DFT results

Sc3PtC in Imma, neutral Pt-on-Sc antisite (15-fold site), 30-atom cell, from the pure elements by r2SCAN-L (remark: doubtful: it includes the strain energy of another functional's geometry) → formation energy 0.09 eV
InGaAsSb in P-4m2, neutral Cu interstitial, 32-atom cell, from the pure elements by DFT (r2SCAN) → formation energy 1.48 eV
SnSSe in P63mc, neutral Sn-on-Se antisite, 24-atom cell, from the pure elements by HSE06+D3(BJ) (remark: doubtful: it includes the strain energy of another functional's geometry) → formation energy 1.91 eV
Ba2Sr6YbS9 in P-31m, neutral S vacancy, S-rich by r2SCAN+rVV10 → formation energy 5.31 eV
Cs₂PbSn₂Te₄ in No. 12, neutral lead self-interstitial, 27-atom cell, from the pure elements by hybrid DFT (HSE06) → formation energy 1.31 eV
BaAu₂AlSn in No. 129, neutral tin on the gold site (9-fold site), 30-atom cell, from the pure elements by PET-MAD-S 1.6 (machine-learned potential) (remark: doubtful: a label or description may not fit the structure that was computed) → formation energy 0.70 eV
Pt₉Zn₂Sn in No. 123, neutral missing zinc atom, 24-atom cell, from the pure elements by DFT-PBEsol → formation energy 2.41 eV
Rb₂LiTiCl₆ in No. 164, neutral rubidium self-interstitial, 30-atom cell, from the pure elements by DFT (r2SCAN) → formation energy -0.30 eV
Ga₆P₃As₂Sb in No. 8, neutral missing gallium atom (site 1 of 6), 36-atom cell, from the pure elements by hybrid DFT (HSE06) (remark: doubtful: it includes the strain energy of another functional's geometry) → formation energy 4.68 eV
PtAgF6 in R-3, neutral Pt vacancy, 32-atom cell, from the pure elements by SCAN+rVV10 (remark: doubtful: it includes the strain energy of another functional's geometry) → formation energy 6.33 eV
Sr₂CdZnO₂Se₂ in No. 156, neutral missing zinc atom, Zn-rich by DFT (r2SCAN) → formation energy 4.30 eV
HfZr₃CN₃ in No. 99, neutral missing zirconium atom (next to 4 C and 2 N), 32-atom cell, from the pure elements by DFT (r2SCAN) → formation energy 5.35 eV